First-principles data

Calculations on hexagonal Pd<sub>2</sub>Si<sub>3</sub> (palladium silicide) (P6<sub>3</sub>/mmc) (-1.2% uniaxial strain parallel to [0001]) with r²SCAN yield a V/N of 15.7 Å3/atom.
With r²SCAN, we obtain for monoclinic Hf-Ni-Pt compound Hf<sub>2</sub>Ni<sub>6</sub>Pt (C2/m) a mean Bader basin volume V<sub>Bader</sub> of Hf of 13.0 Å³, a mean Bader basin volume V<sub>Bader</sub> of Ni of 12.4 Å³ and a mean Bader basin volume V<sub>Bader</sub> of Pt of 18.1 Å³.
Calculations on ZnO2 (Pa-3) with r²SCAN yield an average Bader charge of Zn of 1.39 e and an average Bader charge of O of -0.70 e.
With PBEsol+SOC, we obtain for MgAu2Ga (P63/mmc) a TCR at 300 K of 0.35 % per K, an electrical resistivity at 77 K of 1.9 micro-ohm cm, a resistivity of a 8 nm nanowire along the most favorable of the three axes at 300 K of 18 micro-ohm cm, a current-weighted MFP at 300 K of 16 nm, a Drude lifetime τ<sub>D</sub> at T = 300 K of 14 fs and an electronic thermal conductivity κ<sub>e</sub> at 300 K estimated using the Wiedemann-Franz law of 80 W m⁻¹ K⁻¹.
With r²SCAN, we obtain for tetragonal BeSnP<sub>2</sub> (beryllium tin phosphide) (I-42d) (remark: signs depend on the cell's orientation) a piezoelectric tensor component e<sub>14</sub> of -0.06 C/m2 and a piezoelectric tensor component e<sub>36</sub> of -0.03 C/m2.
With r²SCAN, we obtain for hexagonal Pt-Zn-Ga-Al compound Pt<sub>2</sub>Zn<sub>4</sub>GaAl (P-6m2) a Pt 5d projected DOS at the Fermi level (states/eV per Pt atom) of 0.11, a Zn 3d projected DOS at the Fermi level (states/eV per Zn atom) of 0.007, a Ga 4s projected DOS at the Fermi level (states/eV per Ga atom) of 0.051, a Ga 4p projected DOS at the Fermi level (states/eV per Ga atom) of 0.39 and an Al 3p projected DOS at the Fermi level (states/eV per Al atom) of 0.39.
With r²SCAN+rVV10, we obtain for GaAs(111)B with a Th<sub>2</sub>N<sub>2</sub>Te(101) overlayer a separation work of 1.35 J m⁻², a shortest distance across the interface of 1.89 Å and a potential step due to the interface dipole of -2.65 eV.
Calculations on orthorhombic Ge1 La2 Mg6 Si1 (Amm2) with PBEsol yield a V/N of 23.8 Å3/atom.
Calculations on the Au-Al-Bi compound Au3AlBi2 (Pm, No. 6) with r²SCAN yield an intraband plasma frequency of 6.42 eV, a square root of the mean-square Fermi velocity of 9.98 ×10⁵ m/s, a resistivity–mean free path product (ρλ) of 12.6 ×10⁻¹⁶ Ω m², a plasma frequency along the direction where it is lowest of 5.20 eV, an ω<sub>p</sub>,max of 7.07 eV and an electrical resistivity times electron mean free path (ρ·λ) for transport along the best axis of 10.8 ×10⁻¹⁶ Ω m².
With HISS, we obtain for the (11-20) surface of SrCaCu2P2 (P-3m1) (6.0 Å film) (remark: doubtful: this k-mesh is coarse for a metal) a valence band maximum below the vacuum level of 4.36 eV.
Calculations on tetragonal Mg<sub>3</sub>Nb<sub>2</sub>O<sub>8</sub> (magnesium niobium oxide) (I4<sub>1</sub>/a) with r²SCAN yield a static relative permittivity of 27.8.
With r²SCAN and r²SCAN+rVV10, we obtain for tetragonal K<sub>2</sub>PdCl<sub>4</sub> (potassium chloropalladite) (P4/mmm) a high-frequency dielectric constant ε<sub>∞</sub> of 2.73, a phonon contribution to the static permittivity of 1.81, an index of refraction of 1.65, a n<sub>max</sub> − n<sub>min</sub> of 0.156, a sub-bandgap reflectance of 0.061 and an electronic polarizability of 17.2 Å³ per formula unit. When K2PdCl4 (P4/mmm) is measured, the refractive index is 1.523 (at 589 nm, along c).